First-principles data

Formula	Symmetry	Functional	Result
AlAsO₄	P3₁21, No. 152	DFT (r2SCAN)	unit cell volume (18 atoms) 247.5 Å³; volume per atom 13.75 Å³
Zr₂Ni₃	Cmce, No. 64	OFR2	unit-cell volume 299.4 Å³; number of formula units Z 4
SrZn₂Sb₂	P3̄m1, No. 164	SevenNet-l3i5 (machine-learned potential)	unit-cell volume 139.9 Å³; number of formula units Z 1
KYS₂	R3̄m, No. 166	DFT (r2SCAN)	cell volume (hexagonal axes, Z = 3) 310.6 Å³
Li₂PdI₆	I4/mmm, No. 139	vdW-DF-C09	cell volume 610.7 Å³; number of formula units Z 2; volume per atom 33.93 Å³
LaIr₂Si	I4₁/amd, No. 141	DFT (r2SCAN)	volume of the unit cell 607.4 Å³; number of atoms in the cell 32
NbIr3	Pm-3m	PET-OMAD-S (machine-learned potential)	unit cell volume (4 atoms) 58.58 Å³
CsAcTeSe	R3m, No. 160	DFT (r2SCAN)	unit cell volume (hexagonal axes, 12 atoms) 513.6 Å³; volume per atom 42.80 Å³
Ge₃Te₄	C2/m, No. 12	DFT (r2SCAN)	volume of the conventional unit cell (14 atoms) 451.1 Å³
AlB₄N₅	Imm2, No. 44	DFT (PBEsol)	conventional cell volume 133.8 Å³; number of formula units Z 2
cubic KAlO₂	-	DFT (PBEsol)	cell volume V 520.0 Å³; number of atoms in the cell 32; volume per atom 16.25 Å³
MnCo₄Ga₃	R3̄m, No. 166	DFT (r2SCAN)	cell volume (hexagonal axes) 279.2 Å³; number of atoms in the cell 24
In₂B₂N₃As	P3m1, No. 156	rev-vdW-DF2	cell volume (8 atoms) 106.9 Å³; volume per atom 13.36 Å³
LiV₂O₄ spinel	-	DFT (r2SCAN)	cell volume V 553.3 Å³; number of atoms in the cell 56
MgZrO₃	R3̄, No. 148	DFT (r2SCAN)	conventional cell volume (hexagonal axes, Z = 6) 348.3 Å³; volume per atom 11.61 Å³
Rb₂MgMnCl₆	R3̄m, No. 166	r2SCAN+U+rVV10	unit cell volume (hexagonal axes, 60 atoms) 1536 Å³; volume per atom 25.60 Å³
In₂AlGaO₆	R3, No. 146	DFT (PBEsol)	unit cell volume (hexagonal axes) 319.4 Å³; number of formula units Z 3
In₂W₃O₁₂	Pbcn, No. 60	DFT (r2SCAN)	cell volume (68 atoms) 1274 Å³
In8Al	I4/mmm	DFT (PBEsol)	unit cell volume (18 atoms) 444.0 Å³
NiMo₃	P2/m, No. 10	DFT (PBEsol)	volume of the conventional unit cell 56.90 Å³; number of atoms in the cell 4
LaYAs₂	R3̄m, No. 166	r2SCAN+rVV10	volume of the conventional unit cell (hexagonal axes, Z = 3) 322.6 Å³
Ti₃CN₂	P3̄m1, No. 164	PET-OMAD-S (machine-learned potential)	unit cell volume (6 atoms) 56.81 Å³; volume per atom 9.468 Å³
La₂In	P6̄m2, No. 187	DFT (r2SCAN)	unit cell volume 199.7 Å³; number of atoms in the cell 6
CoV	Pm-3m	MS-B86bl	unit cell volume (2 atoms) 24.13 Å³
calcite (CaCO₃)	-	HSE06+D3	volume of the unit cell (hexagonal axes, 30 atoms) 362.4 Å³
CsCoAlO4	Pna21	DFT (r2SCAN)	unit cell volume 493.4 Å³; number of formula units Z 4; volume per atom 17.62 Å³
Ta₂VC₂	R3̄m, No. 166	r2SCAN+rVV10	volume of the conventional unit cell (hexagonal axes, Z = 3) 177.0 Å³
Mg4Sn2S3Te3	P3m1	DFT (PBEsol)	cell volume V (12 atoms) 280.9 Å³
PdGaO₂	P6₃/mmc, No. 194	DFT (r2SCAN)	unit cell volume 90.21 Å³; number of formula units Z 2
Lu2Te3	P21/m	DFT (r2SCAN)	cell volume 337.6 Å³; number of atoms in the cell 10
PbCN2	P63/mmc	DFT (PBEsol)	unit cell volume (Z = 2) 136.7 Å³
NbW₂	P3̄m1, No. 164	DFT (PBE)	conventional cell volume 49.92 Å³; number of atoms in the cell 3